{"formula": "monoclinic K1 Na2 Ni2 O4", "sg": "P21/c, No. 14", "xc": "r2SCAN+U", "magnetisation [T]": 0.093}
{"formula": "monoclinic Li4 Ni3 O16 P4 Sb1", "sg": "Pm, No. 6", "xc": "r2SCAN+U", "magnetisation [T]": 0.039}
{"formula": "tetragonal Fe1 Pd1 Sc2", "sg": "P4/mmm, No. 123", "xc": "r2SCAN", "magnetisation [T]": 0.20, "spin polarisation at Fermi level [%]": -44}
{"formula": "orthorhombic La3 O7 U1", "sg": "Cmcm, No. 63", "xc": "r2SCAN+U", "magnetisation [T]": 0.065}